Calculated properties

According to r2SCAN+rVV10, Mg2TeSe (#59) has a magnetic moment of 0.00 μB/formula unit.

At the DFT-r2SCAN level, SrCaCoN2 (#12) shows a net magnetic moment of 0.00 μB per formula unit.

According to HSEsol, rock-salt NdP (remark: other calculations of this phase find no net moment) has a net magnetic moment of 3.09 μB/formula unit.

According to DFT-HSE06, Mn2FeCo5Ni12 (Pm) (remark: doubtful: the run may have ended in a false, metastable or unconverged electronic or spin state; another spin order may be lower) has a total spin moment per formula unit of 30.32 μB.

According to DFT-r2SCAN, BiCu2F8 (I422) has a total spin moment per formula unit of 1.00 μB.

At the DFT-r2SCAN level, PdBi2 (#205) shows a magnetic moment of 0.00 μB per formula unit.

At the DFT-r2SCAN level, Cs4Rb2Ti2O7 (P21/c) shows a magnetic moment of 0.00 μB/formula unit.

At the r2SCAN+U+rVV10 level, Ac2NiO4 (#71) shows a total magnetic moment per formula unit of 0.00 μB.